| compound | space group | system | method | remark | result |
|---|---|---|---|---|---|
| tungstenite (tungsten disulfide) | No. 194 | tungsten–sulfur divacancy | HSE06 | a lower state of v_S–v_W(-1) may be missing | net spin moment at charge -1 1 Bohr magnetons |
| a-Si₀.₅₄₈N₀.₄₅₂:H (38 at.% H, ρ = 1.779 g/cm³) | - | - | r2SCAN+rVV10 | a learned potential made the glass; this method failed its lab check; its conductivities tend to be low | Allen–Feldman thermal conductivity κ_AF at T = 100 K 0.232 W m⁻¹ K⁻¹; Allen–Feldman thermal conductivity κ_AF at T = 150 K 0.324 W m⁻¹ K⁻¹; Allen–Feldman thermal conductivity κ_AF at T = 200 K 0.393 W m⁻¹ K⁻¹; Allen–Feldman thermal conductivity κ_AF at T = 250 K 0.448 W m⁻¹ K⁻¹; Allen–Feldman thermal conductivity κ_AF at T = 400 K 0.554 W m⁻¹ K⁻¹; Allen–Feldman thermal conductivity κ_AF at T = 500 K 0.595 W m⁻¹ K⁻¹ |
| MgZnIn | No. 187 | (11-20) face, slab thickness = 9.3 Å | HSE06 | - | WF 4.12 eV |
| BaPd₂S₃ | No. 92 | - | r2SCAN | - | ΔH_f -1.10 eV atom⁻¹ |
| TiVN | P21/c | - | r2SCAN | - | theoretical E_g 0.00 eV |
| Ba2IrCuCd4 | Amm2 | - | PET-MAD-S 1.6 (machine-learned potential) | - | ΔH_f -0.24 eV atom⁻¹ |
| MnNiPd₂ | No. 123 | - | r2SCAN | - | reflectance at 450 nm 61 %; reflectance at 550 nm 57 %; reflectance at 633 nm 53 %; reflectance at 650 nm 52 % |
| Cu₂CdSiTe₂Se₂ | No. 42 | (113) face, outermost layer Te, subsurface Si, from the bulk band edges | r2SCAN+rVV10 | - | surface ionization potential (IP) 4.79 eV |